DFT results

formula; symmetry; method; result
trigonal NbPt3Se6Te2; No. 156; PBEsol+DMFT; electronic heat capacity coefficient γ 17.76 mJ/(mol K²)
tetragonal FeHfMnNb; No. 99; DFT-r2SCAN; "energy above hull 144 meV/atom; cohesive energy 5.20 eV/atom; states at Fermi level 0.27 per eV per atom; unenhanced Sommerfeld coefficient 2.60 mJ/(mol K²); density 10.68 g/cm³; formation energy with spin-orbit coupling -0.032 eV/atom"
Mn2CrTe6; P-31m; r2SCAN+rVV10; "energy above hull 0.0 meV/atom; cohesive energy 3.27 eV/atom; states at Fermi level 0.26 per eV per atom; unenhanced Sommerfeld coefficient 5.49 mJ/(mol K²); density 6.48 g/cm³; formation energy with spin-orbit coupling -0.413 eV/atom"
monoclinic C4Ca3Co; No. 12; PBEsol+DMFT; electronic heat capacity coefficient γ 18.312 mJ/(mol K²)